DFT results

With GGA-PBEsol, we obtain for Cs2PbBr4 (space group C2/m, monoclinic) a unit cell volume of 539.8 Å³ and a number of atoms in the cell of 14.
With r2SCAN+SOC, we obtain for HfTiB4 (space group Pmmm, orthorhombic) a unit cell volume of 55.41 Å³ and a number of atoms in the cell of 6.